Calculations on Eu1 Ir2 Si2 (space group I4/mmm) with rev-vdW-DF2 yield a local spin moment on Eu of 6.60 Bohr magnetons.